{"compound": "YBiO4", "space_group": "C2/c", "system": "holes", "method": "r2SCAN + SOC", "remark": "The undoped crystal's own electrons and holes change the coefficient by 10 μV/K or more up to 10¹⁸ per cm³ at 900 K, and the second set's often at heavier doping and lower temperature too. Those values hang on the gap, and on giving electrons and holes the same relaxation time. r2SCAN usually makes a gap too narrow. HSE06 gives these bands a gap of 2.27 eV", "S at carrier concentration 1e+18 cm⁻³ and T = 900 K [μV K⁻¹]": 741, "S at carrier concentration 1e+19 cm⁻³ and T = 900 K [μV K⁻¹]": 632, "S at carrier concentration 1e+20 cm⁻³ and T = 900 K [μV K⁻¹]": 436, "S at carrier concentration 1e+21 cm⁻³ and T = 900 K [μV K⁻¹]": 243}
{"compound": "6R-CaGe2", "system": "n-type carriers", "method": "HSE06 + SOC", "S at carrier concentration 1e+18 cm⁻³ and T = 900 K [μV K⁻¹]": -74, "S at carrier concentration 1e+19 cm⁻³ and T = 900 K [μV K⁻¹]": -75, "S at carrier concentration 1e+20 cm⁻³ and T = 900 K [μV K⁻¹]": -83, "S at carrier concentration 1e+21 cm⁻³ and T = 900 K [μV K⁻¹]": -94}
{"compound": "CuSc5S8", "space_group": "F-43m", "system": "holes", "method": "HSE06 + SOC", "S at carrier concentration 1e+18 cm⁻³ and T = 900 K [μV K⁻¹]": 781, "S at carrier concentration 1e+19 cm⁻³ and T = 900 K [μV K⁻¹]": 582, "S at carrier concentration 1e+20 cm⁻³ and T = 900 K [μV K⁻¹]": 384, "S at carrier concentration 1e+21 cm⁻³ and T = 900 K [μV K⁻¹]": 188}
{"compound": "LiMg2RuH7", "space_group": "P63/mmc", "system": "holes", "method": "r2SCAN + SOC", "remark": "The holes are so heavy that they may hop rather than move in bands, which the calculation assumes", "S at carrier concentration 1e+18 cm⁻³ and T = 900 K [μV K⁻¹]": 887, "S at carrier concentration 1e+19 cm⁻³ and T = 900 K [μV K⁻¹]": 689, "S at carrier concentration 1e+20 cm⁻³ and T = 900 K [μV K⁻¹]": 491, "S at carrier concentration 1e+21 cm⁻³ and T = 900 K [μV K⁻¹]": 294}